DFT results

| Formula | Space group | Method | Result |
|---|---|---|---|
| AgBi4S7 | Cm, monoclinic | r2SCAN+rVV10 | Fermi-level density of states g(EF) in the presence of SOC 0.37 per eV per atom |
| HfRhIrAl | I-4m2, tetragonal | r2SCAN | Fermi-level density of states g(EF) in the presence of SOC 0.22 per eV per atom; atomisation energy per atom including spin-orbit effects 6.40 eV atom⁻¹ |
| Sr2NiPtZn6 | Fm-3m | r2SCAN | Fermi-level density of states g(EF) in the presence of SOC 0.31 per eV per atom |
| Y3Mg2Au3In | Amm2, orthorhombic | r2SCAN | Fermi-level density of states g(EF) in the presence of SOC 0.59 per eV per atom |